When Mo4Rh2CoNi [Pmm2] (1 + 1 superlattice) is calculated with r2SCAN, the formation energy is -0.04 eV/atom.
When Pt9VHf2 [P4/mmm] is calculated with r2SCAN, the formation energy is -0.93 eV/atom.
We ran MACE-MPA-0 (machine-learned potential) on RuCaSr2O6 [I4/m] and found that its formation energy is -2.33 eV/atom.
We ran TM on a freestanding sheet of BiTe2 [C2/m] (1-layer-thick film) (remark: doubtful: it includes the strain energy of another functional's geometry) and found that its formation energy is -0.07 eV/atom.
When GaMnCrN [P-3m1] is calculated with r2SCAN, the formation energy is -0.43 eV/atom.
We ran WC on RhMnTe [F-43m] and found that its formation energy is -0.16 eV/atom.
We ran r2SCAN+U on Sr2NiTeO6 [I4/m] and found that its formation energy is -2.23 eV/atom.
We ran r2SCAN+rVV10 on BiSF [P3m1] and found that its formation energy is -1.40 eV/atom.
When Bi3SbSe2Te4 [Pm] is calculated with PBEsol+D3(BJ), the formation energy is -0.26 eV/atom.
When Sn3Zr2S4Se6 [P3m1] is calculated with SG4 (remark: doubtful: it includes the strain energy of another functional's geometry), the formation energy is -0.79 eV/atom.
We ran r2SCAN on ScGaTi2Ta2O12 [Cmm2] and found that its formation energy is -3.13 eV/atom.
We ran r2SCAN on Ga4Mn2Y [I4/mmm] and found that its formation energy is -0.39 eV/atom.
When YLaAsTe [R3m] is calculated with r2SCAN+rVV10, the formation energy is -1.84 eV/atom.
When BaCaMnTe3 [Cmcm] is calculated with r2SCAN+rVV10, the formation energy is -1.53 eV/atom.
When Bi4AsPSe3S [Cm] is calculated with SOGGA11, the formation energy is -0.12 eV/atom.
We ran r2SCAN on Fe5IrSi2 [P-4m2] and found that its formation energy is -0.30 eV/atom.
We ran r2SCAN+rVV10 on C18H9Cl3FeI2 [P-1] and found that its formation energy is 0.13 eV/atom.
When NpSrK2Br8 [P2/m] is calculated with r2SCAN+rVV10, the formation energy is -1.90 eV/atom.
When Ni9LaGe2 [I41/amd] is calculated with r2SCAN, the formation energy is -0.29 eV/atom.
When Zn3Cu2AuHf3 [P-62m] is calculated with MACE-MPA-0 (machine-learned potential) (remark: doubtful: it relaxed to a cell whose proportions differ from the given one's by over 8%), the formation energy is -0.26 eV/atom.
When InScTe3 [R3m] is calculated with HSE06+D3, the formation energy is -0.89 eV/atom.
When FeZr4N2 [Cmcm] is calculated with r2SCAN, the formation energy is -1.16 eV/atom.
We ran r2SCAN+rVV10 on In2SiO5 [C2/c] and found that its formation energy is -2.34 eV/atom.
We ran r2SCAN+D3(BJ) on gamma-GaSe [R3m] and found that its formation energy is -0.68 eV/atom. When GaSe (phase not stated) is measured, the formation enthalpy is -146.4 kJ/mol (298 K).